Computed values

r2SCAN+U run on LaZnFeSnO6 [#7] finished: shear modulus = 58.8 GPa, Young's modulus = 156 GPa, Poisson ratio = 0.32, density = 6.39 g/cm³, hydrostatic bulk modulus = 137 GPa, universal anisotropy index = 0.81
DFT-HSE06 run on GdTa0.875Nb0.125O4 [#15], random substitutional alloy finished: calculated band gap = 5.5 eV
r2SCAN+SOC run on Sc2TaRh9 [#123], neutral Sc-site vacancy, 48-atom cell, chemical potentials of the pure elements (remark: doubtful: it includes the strain energy of another functional's geometry) finished: formation energy = 4.7 eV
DFT-r2SCAN run on SrAg4Al9 [#140] finished: shear modulus = 17.3 GPa, Young's modulus = 48.4 GPa, Poisson ratio = 0.40, density = 4.89 g/cm³, hydrostatic bulk modulus = 78.4 GPa, universal anisotropy index = 0.94
r2SCAN+rVV10 run on Ba2GdCl7 [#14] finished: bulk modulus = 36 GPa
DFT-r2SCAN run on SrMg2Au4Zn [R-3m] finished: colour CIELAB (L*) = 85, colour CIELAB (a*) = 3, colour CIELAB (b*) = -6, colour CIELAB (C*) = 6
DFT-r2SCAN run on BaYB12 [#123] finished: shear modulus = 117 GPa, Young's modulus = 285 GPa, Poisson ratio = 0.21, density = 4.07 g/cm³, hydrostatic bulk modulus = 166 GPa, universal anisotropy index = 1.4
r2SCAN+U run on FeSO4·2H2O [Pccn] finished: electrons per atom (filled shells, O 2p) = 5.0, band centre from the valence band top (filled shells, O 2p) = -4.93 eV
DFT-r2SCAN run on A15 chromium, temp. 300 K (remark: metallic, and in good metals electrons carry most of the heat; the lattice part leaves out scattering by electrons, so may be too high) finished: electronic thermal conductivity by Wiedemann Franz at 300 K = 34 W/(m K), lattice thermal conductivity = 100 W/(m K), isotopically pure lattice thermal conductivity = 120 W/(m K), lattice thermal conductivity in 100 nm grains = 51 W/(m K), lattice thermal diffusivity = 32 mm²/s, isochoric heat capacity = 3.20 MJ/(m³ K), heat capacity weighted anharmonic linewidth percent of frequency = 0.091; vs measured: Cr (Im-3m): thermal conductivity = 91 W/(m K) (at STP)
r2SCAN+U run on CsTi(SO4)2 [P-1] finished: calculated band gap = 1.8 eV
r2SCAN+rVV10 with HSE06 band edges run on SnO(001)/BaSiN2(010) junction finished: valence offset (film less substrate) = 0.0695 eV, conduction offset (film less substrate) = -3.83 eV
DFT-r2SCAN run on Tl2SeCl2F4 [#139] finished: field gradient Vzz (Tl) = 7.56 ×10²¹ V/m², field gradient's asymmetry (Tl) = 0.00, field gradient Vzz (Se) = -13.6 ×10²¹ V/m², field gradient's asymmetry (Se) = 0.00, field gradient Vzz (Cl) = 16.3 ×10²¹ V/m², field gradient's asymmetry (Cl) = 0.00